{"compound": "Ti2SnO6", "space_group": "#136", "method": "G₀W₀@r2SCAN, with spin-orbit coupling where it matters, at 300 K", "density-of-states mass of the electrons by G0W0 [mₑ]": 1.53}
{"compound": "Sr2La2MgTi3O12", "space_group": "#1", "method": "G₀W₀@r2SCAN, with spin-orbit coupling where it matters, at 300 K", "density-of-states mass of the electrons by G0W0 [mₑ]": 2.18}
{"compound": "K2NiF4-type Sr2TiO4", "method": "G₀W₀@r2SCAN, with spin-orbit coupling where it matters, at 300 K", "density-of-states mass of the electrons by G0W0 [mₑ]": 2.05}